Computed values

## Ca2Cd3Se4Te (Cm, #8), +1.5% strain applied along the [100] axis
DFT-HSE06 results
lowest optical-branch frequency at the BZ center (negative for an imaginary mode): 20.82 cm-1